Simulation summary

Al2 Ba2 Cd1 O6 (space group C2/m, #12) was studied in PBEsol+D3(BJ), where its unit-cell volume equals 330.5 Å³ and its number of atoms in the cell equals 22. cubic perovskite BaFeO3 was studied in DFT-LDA, where its volume of the conventional unit cell equals 56.99 Å³, its number of formula units Z equals 1 and its volume per atom equals 11.40 Å³. Ba2 O6 Rh1 Ta1 (space group Fm-3m, #225) was studied in r²SCAN, where its unit cell volume (40 atoms) equals 531.6 Å³ and its volume per atom equals 13.29 Å³. BaMg2Sb2 (space group P-3m1) was studied in HSEsol, where its unit cell volume (Z = 1) equals 157.9 Å³ and its volume per atom equals 31.59 Å³. Within r²SCAN, Heusler TiCu2In (space group Fm-3m, #225) is found to have a cell volume V of 238.5 Å³ and a number of atoms in the cell of 16. Within r²SCAN, Pd1 Rh8 (space group I4/mmm, #139) is found to have a volume of the conventional unit cell of 249.3 Å³ and a number of atoms in the cell of 18. Within r²SCAN, Hf4 N8 Y3 (space group C2/m, #12) is found to have a volume of the conventional unit cell (Z = 2) of 407.4 Å³. Mg1 Pt2 Sr1 Ti1 (space group I-4m2, #119) was studied in vdW-DF2, where its volume of the unit cell equals 229.7 Å³ and its number of atoms in the cell equals 10. Within PET-MAD-S 1.6 (machine-learned potential), Mg2 Se2 Sn3 Te3 (space group Immm, #71) is found to have a unit cell volume (20 atoms) of 560.9 Å³. Within r²SCAN+U, Ir1 O3 V1 (space group P2_1, #4) is found to have a volume of the unit cell (80 atoms) of 856.0 Å³ and a volume per atom of 10.70 Å³. oxygen (O) (space group I4/mmm, #139) was studied in r²SCAN+D4, where its volume of the unit cell equals 59.12 Å³ and its number of atoms in the cell equals 4. Ag1 Zn8 (space group I4/mmm, #139) was studied in PET-OMAD-S (machine-learned potential), where its volume of the unit cell (18 atoms) equals 257.7 Å³.